Calculated properties

r²SCAN gives RhCaSr₂O₆ in Fm3̄m a calculated least direct gap of 0.15 eV. r²SCAN shifted to the HSE06 gap gives hexagonal ZnLiSb in P6₃mc a calculated onset above band gap of 0.51 eV, an onset of direct absorption at 10 per μm of 2.21 eV, a direct absorption at 589 nm of 9.1 per μm and an efficiency of an ideal solar cell 0.5 μm thick by direct absorption of 19.8 %. r²SCAN predicts that RuHoBa₂O₆ in Fm3̄m (temp. 600 K) has a cubic forces at classical thermal displacements percent of harmonic of 22, a four phonon percent of heat carrying phonons scattering of 25 and a tunnelling percent of conductivity of 13. r²SCAN+rVV10 gives K3YbAt6 in C2 a states at the Fermi level of 0.39 per eV per atom. r²SCAN gives AlAgNa₂P₂ in Ibam an electrons per atom (filled shells, Ag 4d) of 9.8, a band centre from the valence band top (filled shells, Ag 4d) of -4.57 eV, an electrons per atom (filled shells, Al 3p) of 1.9, an electrons per atom (filled shells, P 3p) of 4.3 and a band centre from the valence band top (filled shells, P 3p) of -2.51 eV. r²SCAN gives Zr3Pd4Bi4 in Pm a mean Bader charge (Zr) of 1.52 e, a mean Bader charge (Pd) of -0.82 e and a mean Bader charge (Bi) of -0.32 e. PBEsol gives ordered Sc₀.₅In₀.₂₅Al₀.₂₅N in P3m1 a lowest optical phonon at the zone centre (negative if imaginary) of 84.73 cm⁻¹, a mean electronic relative permittivity of 6.431 and a long-wavelength refractive index (mean over directions) of 2.536. r²SCAN+rVV10 shifted to the HSE06 gap gives HfCsPS₅ in P1̄ a refractive index at 589 nm (at 15° from a) of 2.20, a refractive index at 589 nm (at 23° from c) of 2.34 and a refractive index at 589 nm (nearly perpendicular to the ac plane) of 2.40. r²SCAN predicts that Ga₆RhSr₂ in P3̄m1 has a field gradient Vzz (Sr) of 1.93 ×10²¹ V/m², a field gradient's asymmetry (Sr) of 0.00, a quadrupole coupling size (Sr) of 14.2 MHz, a highest NQR line (Sr) of 2.37 MHz, a field gradient Vzz (Rh) of -2.06 ×10²¹ V/m² and a field gradient's asymmetry (Rh) of 0.00. r²SCAN gives the Ag₃P₁₁ (111̄) surface in Cm (top layer half a layer of Ag, then AgP, from the bulk band edges) a surface electron affinity of 3.92 eV. r²SCAN+rVV10 gives VN₃S₂Cl₂ in P1̄ a hole mass (at 18° from b) of 2.8 m_e, a hole mass (at 14° from [111]) of 3.5 m_e and a hole mass (at 21° from [10−1]) of 9.0 m_e. PBEsol predicts that W3NbC4 in P-6m2 has a density of states within about 0.2 eV of the Fermi level of 0.310 states/eV per atom, a shear modulus (Hill average) of 234.6 GPa, a Young's modulus (Hill average) of 582.0 GPa, an elastic constant C11 of 635.7 GPa, an elastic constant C12 of 256.6 GPa and an elastic constant C13 of 169.9 GPa. PET-OMAD-S (machine-learned potential) gives PbSn2ZnTe4 in Pmm2 a formation energy of -0.25 eV/atom. r²SCAN+SOC gives LaMoN3 in R3c (remark: The undoped crystal's own electrons and holes change the coefficient by 10 μV/K or more up to 10¹⁸ per cm³ at 900 K, and the second set's often at heavier doping and lower temperature too. Those values hang on the gap, and on giving electrons and holes the same relaxation time. r2SCAN usually makes a gap too narrow. HSE06 gives these bands a gap of 1.91 eV) a undoped Seebeck coefficient (a, 900 K) of -166 μV/K and a undoped Seebeck coefficient (c, 900 K) of -176 μV/K. r²SCAN+rVV10 gives NpCs₂Cl₄F₂ in C2/m an energy above hull of 48 meV/atom, a cohesive energy of 4.29 eV/atom, a density of 4.18 g/cm³ and a formation energy with spin-orbit coupling of -2.772 eV/atom. r²SCAN predicts that beta-Zn2P2O7 in C2/m (remark: without LO-TO splitting) has a highest zone-center phonon frequency of 1120 cm-1. PBEsol gives Ga₂Si₂O₇ in C2/m a lowest optical phonon at the zone centre (negative if imaginary) of 44.42 cm⁻¹, a mean electronic relative permittivity of 3.463 and a long-wavelength refractive index (mean over directions) of 1.861. r²SCAN+DMFT at 600 K with a fixed double counting, paramagnetic gives InCo₂Zr₂ in P4/mbm (double counting: fixed, bands: r2scan, kelvin: 600) a paramagnet's gap by DMFT of 0.0 eV, a mass enhancement by DMFT of 1.34, an electronic heat capacity coefficient γ by DMFT, per formula unit of 16.0 mJ/(mol K²), a paramagnet's largest lasting local moment along one axis by DMFT of 0.30 μB and a largest instantaneous local moment along one axis by DMFT of 1.43 μB. r²SCAN predicts that CuRh₂Ni in P4mm has an interband ε2 (0.5 eV) of 181, an interband ε2 (0.75 eV) of 135, an interband ε2 (1 eV) of 82, an interband ε2 (1.25 eV) of 51, an interband ε2 (1.5 eV) of 42 and an interband ε2 (2 eV) of 25. r²SCAN+rVV10 predicts that Ta2PdSe6 in C2/m has a nearest neighbours (Pd–Se) of 2.45 Å and a nearest neighbours (Ta–Se) of 2.60 Å. r²SCAN predicts that Bi₂Sr₅OSe in P4/mmm has an elastic Debye temperature of 233.3 K. r²SCAN, with independent particles gives TiWCu in P4/nmm a film's extinction coefficient k at 193 nm of 2.77, a film's refractive index n at 193 nm of 1.47 and a thickness for an optical density of 3 at 193 nm of 39 nm. r²SCAN predicts that Y6PtS5 in C2/m has a net magnetic moment of 0.00 μB/atom. r²SCAN gives ZnRh₅Hf₆ in Immm a nearest neighbours (Hf–Rh) of 2.74 Å and a nearest neighbours (Hf–Zn) of 2.84 Å.